Simulation summary

* titanium tantalum carbide (TiTaC2) in P63/mmc: G0W0@r2SCAN inelastic lifetime τ of 2 eV electrons in the G0W0 approximation 11.0 fs, mean free path for inelastic scattering of 2 eV electrons at the G0W0 level 3.6 nm, mean free path for inelastic scattering of 5 eV electrons at the G0W0 level 0.8 nm, G0W0 hole lifetime at 2 eV 10.0 fs, inelastic mean free path (IMFP) of 2 eV holes from G₀W₀ 4.8 nm
* intermetallic Mg2Pt2Ga in Immm: G0W0@r2SCAN inelastic lifetime τ of 2 eV electrons in the G0W0 approximation 7.1 fs, mean free path for inelastic scattering of 2 eV electrons at the G0W0 level 6.4 nm, mean free path for inelastic scattering of 5 eV electrons at the G0W0 level 2.3 nm, G0W0 hole lifetime at 2 eV 12.4 fs, inelastic mean free path (IMFP) of 2 eV holes from G₀W₀ 5.6 nm